formula	symmetry	theory	result
Pd3AlGa2O6	C2/m	DFT (PBEsol)	volume of the conventional unit cell 261.7 Å³; number of formula units Z 2
Sc2IrCo	P4/mmm	revTPSS	volume of the conventional unit cell 63.04 Å³; number of atoms in the cell 4